First-principles data

## Ni2Co(PO4)2 (P2_1)
r2SCAN+U results
net moment per formula unit: 0.00 μB

## RbCu2Al3O6 (R-3m)
DFT-r2SCAN results
magnetic moment: 0.00 μB per formula unit

## Cu4ZnO3 (P2_1/c)
DFT-r2SCAN results
magnetic moment: 0.00 μB per formula unit

## PdAlGeIrTe2 (P21/c)
r2SCAN+rVV10 results
total spin moment: 0.00 μB per formula unit

## VSTe (R-3m)
r2SCAN+rVV10 results
remark: other calculations of this phase find no net moment
magnetic moment per formula unit: 1.34 μB

## Ba3Ho4O9 (R3)
DFT-r2SCAN results
remark: 4f moments left out
magnetic moment: 0.00 μB per formula unit

## NiThS (P6_3/mmc)
DFT-r2SCAN results
magnetic moment: 0.00 μB/formula unit

## CrSn2TaO8 (Immm)
DFT-r2SCAN results
remark: another spin order may be lower
total spin moment: 3.0 μB/formula unit

## LiAlO2 (I-42d)
r2SCANh results
magnetic moment: 0.00 μB/formula unit

## TiVO4 (I-4m2)
DFT-PBEsol results
magnetic moment: 0.98 μB per formula unit

## VAu4 (C2/m)
DFT-HSE06 results
total magnetic moment: 0.00 μB/formula unit

## Mg5BeP4 (P-3m1)
DFT-r2SCAN results
net magnetic moment: 0.00 μB/formula unit

## MgFeNi2B2 (P6_2)
DFT-r2SCAN results
total magnetic moment per formula unit: 0.00 μB

## TiW5Re2 (R-3m)
DFT-r2SCAN results
net moment per formula unit: 0.00 μB

## NiCoMoS4 (P3m1)
r2SCAN+rVV10 results
net magnetic moment: 0.00 μB/formula unit

## 2H-VSe2
r2SCAN-L results
remark: other calculations of this phase find no net moment
net moment: 0.99 μB/formula unit